First-principles data

PET-OMat-S (machine-learned potential) run on LaSc₃As₄ [Cmmm] finished: unit cell volume (Z = 2) = 367.5 Å³
PBEsol+D3 run on BeTe [F4̄3m] finished: unit cell volume = 173.7 Å³, number of atoms in the cell = 8, volume per atom = 21.71 Å³
HSE06 run on SnAsN₃ [P2₁] finished: unit cell volume (10 atoms) = 152.5 Å³
r2SCAN run on VMnRuGe [F4̄3m] finished: unit cell volume (16 atoms) = 200.2 Å³
MACE-MPA-0 (machine-learned potential) run on Heusler DyPd₂In finished: unit cell volume (Z = 4) = 314.9 Å³
MACE-MPA-0 (machine-learned potential) run on TaPtPd₄ [P2/m] finished: unit cell volume (Z = 1) = 93.76 Å³
MACE-MPA-0 (machine-learned potential) run on BaMnPbAs [Imm2] finished: unit cell volume (16 atoms) = 467.3 Å³, volume per atom = 29.20 Å³
PBEsol run on Fe₄Pt₂Pd₃ [C2/m] finished: unit cell volume = 242.9 Å³, number of atoms in the cell = 18
MACE-MPA-0 (machine-learned potential) run on wurtzite AlP [P6₃mc] finished: unit cell volume (Z = 2) = 83.18 Å³, volume per atom = 20.80 Å³
SevenNet-l3i5 (machine-learned potential) run on MgSnZn₄O₆ [P3] finished: unit cell volume (Z = 1) = 162.0 Å³, volume per atom = 13.50 Å³
PBEsol run on SrScAgS₃ [Cmcm] finished: unit cell volume = 494.2 Å³, number of atoms in the cell = 24
r2SCAN run on Pd₇Au [Fm3̄m] finished: unit cell volume (32 atoms) = 490.0 Å³
r2SCAN run on Ni₃ZnSi₂ [P1] finished: unit cell volume (Z = 4) = 270.7 Å³
r2SCAN run on Ba2OBr2 [Ibam] finished: unit cell volume = 636.0 Å³, number of atoms in the cell = 20, volume per atom = 31.80 Å³
r2SCAN run on TiSe [Pnma] finished: unit cell volume = 140.4 Å³, number of atoms in the cell = 8
PET-OMat-S (machine-learned potential) run on CaSi₂ [P4₂/mnm] finished: unit cell volume (Z = 2) = 189.6 Å³
PBEsol run on Ca₃GaN₃ [P4/mmm] finished: unit cell volume = 110.5 Å³, number of atoms in the cell = 7
r2SCAN run on Fe₃Al₂Si₃ [P4̄n2] finished: unit cell volume (Z = 4) = 389.4 Å³
PBEsol run on InGaSbAs [Pmm2] finished: unit cell volume = 115.5 Å³, number of formula units Z = 1
r2SCAN run on L12 Fe3Ga [Pm-3m] finished: unit cell volume = 48.20 Å³, number of formula units Z = 1, volume per atom = 12.05 Å³
PBEsol run on Fe₂GaN₃ [Imm2] finished: unit cell volume = 120.3 Å³, number of formula units Z = 2
HSE06 run on Mn₂FePd₉ [P3̄m1] finished: unit cell volume = 178.4 Å³, number of formula units Z = 1
PBEsol run on ScNi₂Si₂ [I4/mmm] finished: unit cell volume (10 atoms) = 135.5 Å³
r2SCAN run on LuScMg3Cd3 [Pmm2] finished: unit cell volume (8 atoms) = 174.1 Å³, volume per atom = 21.76 Å³